At the DFT (LDA) level, monoclinic ordered In0.5Ga0.5BAs2 (Cm, monoclinic) (P = 10 GPa) shows a V/N of 17 Å^3/atom.

At the r2SCAN+rVV10 level, monoclinic Ag2SiTe3 (Cc, monoclinic) shows a V/N of 30 Å^3/atom.

At the DFT-HSE06 level, cubic TaRuNiZn (F-43m, cubic) shows a V/N of 14 Å^3/atom.

At the DFT-r2SCAN level, CdSn2ZnTe4 (C2/m) shows a V/N of 29 Å^3/atom.